Computed values

With DFT-r2SCAN, we obtain for LaY₁₀AcN₁₂ (lanthanum yttrium actinium nitride) (space group P4mm) a share of the equilibrium shape on its main form of face of 62 %, an elongation of the equilibrium shape of 1 and a formation energy of a 5 nm particle of -1.744 eV per atom.